First-principles data

r2SCAN run on Zn₃Al₂S₆ in R3, rhombohedral finished: unit cell volume (hexagonal axes) = 682.8 Å³, number of atoms in the cell = 33